HgIn4As4Se [R3m], Hg-on-In antisite defect, Wyckoff site 3a, (x, y, z) = (0, 0, 0.6), atomic chemical potentials minimizing the defect formation energy by r²SCAN+rVV10 with HSE06 band edges → formation energy with Fermi level at valence band top (charge +1) 1.73 eV, formation energy with Fermi level at valence band top (charge 0) 0.97 eV, formation energy with Fermi level at valence band top (charge -1) 1.00 eV
KTlO2 [R-3m], vacant K site, in the growth limit that most favours this defect by r²SCAN with HSE06 band edges → formation energy with Fermi level at valence band top (charge +3) -0.21 eV, formation energy with Fermi level at valence band top (charge +2) 0.24 eV, formation energy with Fermi level at valence band top (charge -1) 2.39 eV
TbHo3S6 [P2_1/m], F atom occupying a S lattice site, crystallographic site 2e at (0.81, 0.25, 0.25), synthesis conditions most favoring the defect by r²SCAN with HSE06 band edges → formation energy with Fermi level at valence band top (charge +1) -1.20 eV, formation energy with Fermi level at valence band top (charge 0) 0.66 eV
BaAgSF [P4/nmm], N atom occupying a S lattice site, in the growth limit that most favours this defect by r²SCAN with HSE06 band edges → formation energy with Fermi level at valence band top (charge +1) 4.25 eV, formation energy with Fermi level at valence band top (charge 0) 4.70 eV, formation energy with Fermi level at valence band top (charge -1) 6.09 eV
AgGa2AsSe2 [I-4m2], Se-on-As antisite defect, in the growth limit that most favours this defect by r²SCAN+rVV10 with HSE06 band edges → formation energy with Fermi level at valence band top (charge +1) -0.10 eV, formation energy with Fermi level at valence band top (charge 0) 0.80 eV
Mg2CdTe3 [Cc], Li atom occupying a Mg lattice site, Wyckoff site 4a, (x, y, z) = (0.0, 0.25, 0.5), atomic chemical potentials minimizing the defect formation energy by r²SCAN+rVV10 with HSE06 band edges (remark: further charges may be stable) → formation energy with Fermi level at valence band top (charge 0) 1.04 eV, formation energy with Fermi level at valence band top (charge -1) 1.55 eV
Li3P7 [P212121], As on P's site, site 4a at 0.03 0.93 0.23, in the growth that favours it most by r²SCAN with HSE06 band edges (remark: further charges may be stable) → formation energy with Fermi level at valence band top (charge +2) 0.29 eV, formation energy with Fermi level at valence band top (charge 0) 0.08 eV, formation energy with Fermi level at valence band top (charge -1) 2.40 eV, formation energy with Fermi level at valence band top (charge -2) 4.55 eV
Na2Sb4O7 [C2/c], Te on Sb's site, site 8f at 0.21 0.43 0.28, in the growth that favours it most by r²SCAN with HSE06 band edges → formation energy with Fermi level at valence band top (charge +1) -0.64 eV, formation energy with Fermi level at valence band top (charge 0) 2.59 eV, formation energy with Fermi level at valence band top (charge -1) 5.04 eV, formation energy with Fermi level at valence band top (charge -2) 7.79 eV, formation energy with Fermi level at valence band top (charge -3) 10.35 eV
CuGeAsS [R3m], C on As's site, in the growth that favours it most by r²SCAN with HSE06 band edges → formation energy with Fermi level at valence band top (charge 0) 2.36 eV, formation energy with Fermi level at valence band top (charge -1) 2.43 eV
MgGeSb2 [I-42d], Li on Mg's site, in the growth that favours it most by r²SCAN+rVV10 with HSE06 band edges → formation energy with Fermi level at valence band top (charge 0) 0.99 eV, formation energy with Fermi level at valence band top (charge -1) 1.01 eV
Sr2CaO3 [P-3m1], O vacancy, site 2d at 1/3 2/3 0.85, in the growth that favours it most by r²SCAN with HSE06 band edges (remark: further charges may be stable) → formation energy with Fermi level at valence band top (charge +2) -5.15 eV, formation energy with Fermi level at valence band top (charge +1) -2.89 eV, formation energy with Fermi level at valence band top (charge 0) 1.06 eV
Y3CuGeSe7 [P6_3], Al atom occupying a Ge lattice site, in the growth limit that most favours this defect by r²SCAN with HSE06 band edges → formation energy with Fermi level at valence band top (charge 0) 1.24 eV, formation energy with Fermi level at valence band top (charge -1) 1.28 eV
beta-Ga2Se3, As atom occupying a Se lattice site, Wyckoff site 4a, (x, y, z) = (0.16, 0.08, 0.38), atomic chemical potentials minimizing the defect formation energy by r²SCAN with HSE06 band edges (remark: further charges may be stable) → formation energy with Fermi level at valence band top (charge +1) 1.72 eV, formation energy with Fermi level at valence band top (charge 0) 0.99 eV, formation energy with Fermi level at valence band top (charge -1) 1.61 eV
CuBeGaSe3 [Cm], vacant Be site, in the growth limit that most favours this defect by r²SCAN with HSE06 band edges (remark: further charges may be stable) → formation energy with Fermi level at valence band top (charge -1) 1.09 eV, formation energy with Fermi level at valence band top (charge -2) 1.41 eV
CuBS2 [I-42d], Mg on Cu's site, in the growth that favours it most by r²SCAN with HSE06 band edges → formation energy with Fermi level at valence band top (charge +1) 0.35 eV
MgCdTeSe [R3m], N atom occupying a Se lattice site, in the growth limit that most favours this defect by r²SCAN+rVV10 with HSE06 band edges → formation energy with Fermi level at valence band top (charge 0) 2.38 eV, formation energy with Fermi level at valence band top (charge -1) 2.49 eV
MgZn2O3 [Imm2], Al atom occupying a Zn lattice site, in the growth limit that most favours this defect by r²SCAN with HSE06 band edges (remark: further charges may be stable) → formation energy with Fermi level at valence band top (charge +1) -2.52 eV, formation energy with Fermi level at valence band top (charge 0) 0.62 eV
Cu2ZnSnSe4 [I-42m], interstitial H, in the growth that favours it most by r²SCAN with HSE06 band edges → formation energy with Fermi level at valence band top (charge +1) 1.19 eV, formation energy with Fermi level at valence band top (charge 0) 1.79 eV, formation energy with Fermi level at valence band top (charge -1) 2.74 eV
Sr2ZnP2 [Cmc2_1], H at an interstitial site, in the growth limit that most favours this defect by r²SCAN+rVV10 with HSE06 band edges → formation energy with Fermi level at valence band top (charge +1) 0.45 eV, formation energy with Fermi level at valence band top (charge -1) 2.02 eV
stannite Cu2HgSiTe4, Cr atom occupying a Cu lattice site, in the growth limit that most favours this defect by r²SCAN+rVV10 with HSE06 band edges (remark: further charges may be stable) → formation energy with Fermi level at valence band top (charge 0) 1.55 eV
coesite (SiO2) [C2/c], O vacancy, site 8f at 0.23 0.35 0.67, in the growth that favours it most by r²SCAN with HSE06 band edges (remark: further charges may be stable) → formation energy with Fermi level at valence band top (charge +2) -5.27 eV, formation energy with Fermi level at valence band top (charge 0) 1.29 eV
BaSi6N8 [Imm2], S atom occupying a N lattice site, 4c site at fractional coordinates (0.22, 0, 0.54), growth optimized for forming this defect by r²SCAN with HSE06 band edges → formation energy with Fermi level at valence band top (charge +1) 0.16 eV
RbAuBr4 [P2_1/c], interstitial Au, in equilibrium with the host's decomposition products by r²SCAN+rVV10 with HSE06 band edges (remark: further charges may be stable) → formation energy with Fermi level at valence band top (charge +3) 0.06 eV, formation energy with Fermi level at valence band top (charge +2) -0.44 eV, formation energy with Fermi level at valence band top (charge +1) -0.38 eV, formation energy with Fermi level at valence band top (charge -1) 3.46 eV
luzonite-type InGa3As4, As-on-Ga antisite defect, in the growth limit that most favours this defect by r²SCAN+rVV10 with HSE06 band edges → formation energy with Fermi level at valence band top (charge +2) 0.63 eV, formation energy with Fermi level at valence band top (charge +1) 0.92 eV, formation energy with Fermi level at valence band top (charge 0) 1.59 eV, formation energy with Fermi level at valence band top (charge -1) 3.17 eV